Calculated properties

Calculations on Pt2SnSi (P212121) with r²SCAN yield a calculated band gap of 0.0 eV.
With HSE06, we obtain for Ag1 I1 Pb4 Te4 (I4/m, no. 87) a calculated smallest direct gap of 1.57 eV.
Calculations on Li2MgGe3 (P2/m) with r2SCAN, from the optical spectrum yield a Drude plasma energy ħω_p of 7.91 eV.
Calculations on Ga1 H3 I3 P1 (R3, no. 146) with r2SCAN+D4 yield a mass per unit volume of 3.61 g cm⁻³ and an energy above the convex hull of competing phases of -25 meV/atom.